DFT results

Task: estimate the r2SCAN result for LaTiNi2Ge2 [P-3m1] (remark: metallic, and in good metals electrons carry most of the heat).
Answer: electronic thermal conductivity from the Wiedemann–Franz law at 300 K 16 W m-1 K-1, B/G 1.93, longitudinal elastic wave velocity (v_l) 5.34 km s⁻¹, S-wave velocity V_S 2.96 km s⁻¹, average elastic wave velocity v_m 3.29 km s⁻¹, Debye temp. 379 K and amorphous limit of the lattice thermal conductivity 0.93 W m-1 K-1

Q: What does r2SCAN give for tau-manganese aluminum [P4/mmm] (absolute temperature 300 K) (remark: metallic, and in good metals electrons carry most of the heat; the lattice part leaves out scattering by electrons, so may be too high)?
A: The PBEsol Wiedemann-Franz electronic thermal conductivity κ_el at 300 K is 52 W m-1 K-1, the lattice component of thermal conductivity (κ_l) is 28 W m-1 K-1, the k_L (no isotope scattering) is 28 W m-1 K-1, the lattice thermal conductivity of a polycrystal with 100 nm grains is 20 W m-1 K-1, the phonon thermal diffusivity is 10 mm²/s, the C_V per unit volume is 2.66 MJ/(m³ K) and the heat-capacity-weighted anharmonic phonon linewidth as a percentage of frequency is 0.60.

Task: estimate the r2SCAN result for orthorhombic Rh₂B [Pnma] (remark: metallic, and in good metals electrons carry most of the heat).
Answer: electronic thermal conductivity from the Wiedemann–Franz law at 300 K 12 W m-1 K-1, B/G 4.00, longitudinal elastic wave velocity (v_l) 5.40 km s⁻¹, S-wave velocity V_S 2.34 km s⁻¹, average elastic wave velocity v_m 2.64 km s⁻¹, Debye temp. 349 K and amorphous limit of the lattice thermal conductivity 1.1 W m-1 K-1

Q: What does r2SCAN give for orthorhombic ZnCu₂Sc₂ [Immm] (remark: metallic, and in good metals electrons carry most of the heat)?
A: The electronic thermal conductivity from the Wiedemann–Franz law at 300 K is 21 W m-1 K-1, the B/G is 3.14, the longitudinal elastic wave velocity (v_l) is 4.96 km s⁻¹, the S-wave velocity V_S is 2.35 km s⁻¹, the average elastic wave velocity v_m is 2.64 km s⁻¹, the Debye temp. is 308 K and the amorphous limit of the lattice thermal conductivity is 0.82 W m-1 K-1.